DFT (r2SCAN) run on orthorhombic RhTe2 in Pnma finished: unit cell volume (12 atoms) = 291.5 Å³
rSCAN run on tetragonal WMoIrO9 in P4mm finished: unit cell volume = 160.5 Å³, number of formula units Z = 1
r2SCAN+rVV10 run on PbSb2F12 in Pa-3 finished: unit cell volume (60 atoms) = 880.8 Å³, volume per atom = 14.68 Å³
EAM (force field) run on L21 TiCo2Al finished: unit cell volume = 221.0 Å³, number of atoms in the cell = 16
DFT (r2SCAN) run on cubic BaSrTi2O6 in Fm-3m finished: unit cell volume = 493.9 Å³, number of atoms in the cell = 40
MACE-MPA-0 (machine-learned potential) run on tetragonal BaCa3Se4 in P4/mmm finished: unit cell volume = 238.3 Å³, number of formula units Z = 1
DFT (r2SCAN) run on tetragonal LaPt2CuGa in I-4m2 finished: unit cell volume = 191.6 Å³, number of formula units Z = 2, volume per atom = 19.16 Å³
optPBE-vdW run on monoclinic Al4N2PAs in Cm finished: unit cell volume (16 atoms) = 255.0 Å³, volume per atom = 15.94 Å³
HSE06+D3 run on PdSe2Br6 in P-1 finished: unit cell volume (9 atoms) = 293.7 Å³, volume per atom = 32.63 Å³
PET-MAD-S 1.6+D3(BJ) (machine-learned potential) run on cubic ZrNF in F-43m finished: unit cell volume (12 atoms) = 137.3 Å³, volume per atom = 11.44 Å³
PET-OMat-S (machine-learned potential) run on tetragonal Re3Ir in I4/mmm finished: unit cell volume = 119.0 Å³, number of formula units Z = 2
MACE-MPA-0 (machine-learned potential) run on trigonal ZrSiC2 in P3m1 finished: unit cell volume (Z = 5) = 269.5 Å³
DFT (LDA) run on trigonal B6N3AsP2 in P31m finished: unit cell volume = 106.0 Å³, number of formula units Z = 1
DFT (r2SCAN) run on orthorhombic Rb2Li2ZnCdSe4 in C222 finished: unit cell volume (20 atoms) = 514.9 Å³
DFT (PBEsol) run on cubic NiSi2 in Fm-3m finished: unit cell volume (Z = 4) = 156.4 Å³
DFT (r2SCAN) run on Sr4BaS5 in I4/mmm finished: unit cell volume = 576.0 Å³, number of formula units Z = 2
MACE-MPA-0 (machine-learned potential) run on tetragonal W2Ti2GeSi7 in P4mm finished: unit cell volume = 166.0 Å³, number of formula units Z = 1
DFT (r2SCAN) run on tetragonal TiTaMoAu in P4/nmm finished: unit cell volume (8 atoms) = 133.8 Å³
DFT (PBE) run on trigonal Hg3SeTe2 in P3m1 finished: unit cell volume (Z = 1) = 209.0 Å³, volume per atom = 34.83 Å³
DFT (PBE) run on monoclinic CdSn2O3 in P21/m finished: unit cell volume (Z = 2) = 233.4 Å³
DFT (r2SCAN) run on orthorhombic Nb3Al4 in Immm finished: unit cell volume = 230.8 Å³, number of formula units Z = 2, volume per atom = 16.48 Å³
r2SCAN+rVV10 run on hexagonal PdSe in P63/mmc finished: unit cell volume (Z = 2) = 72.62 Å³
SOGGA11 run on trigonal SrOsRuO6 in P312 finished: unit cell volume = 133.5 Å³, number of formula units Z = 1, volume per atom = 14.83 Å³
vdW-DF-C09 run on Sn4SSe3 in Pm finished: unit cell volume (8 atoms) = 207.4 Å³
DFT (r2SCAN) run on BaLuZn2Ge2 in P-3m1 finished: unit cell volume = 137.8 Å³, number of formula units Z = 1, volume per atom = 22.96 Å³
DFT (PBEsol) run on CuGaSeTe in I212121 finished: unit cell volume = 385.0 Å³, number of formula units Z = 4
PET-OMAD-S (machine-learned potential) run on SnSi2 in P3m1 finished: unit cell volume = 146.7 Å³, number of formula units Z = 2
DFT (PBEsol) run on cubic LiZrCoSi in P-43m finished: unit cell volume (Z = 4) = 210.9 Å³
DFT (r2SCAN) run on Ca2Au2Cu in Immm finished: unit cell volume = 222.4 Å³, number of atoms in the cell = 10
DFT (r2SCAN) run on rhombohedral Sr2YSbO6 in R-3 finished: unit cell volume (hexagonal axes, Z = 3) = 423.0 Å³
DFT (r2SCAN) run on monoclinic ZrTaC in P2/m finished: unit cell volume = 92.83 Å³, number of atoms in the cell = 6, volume per atom = 15.47 Å³
BEEF-vdW run on H4NI in P4/nmm finished: unit cell volume = 183.1 Å³, number of formula units Z = 2, volume per atom = 15.26 Å³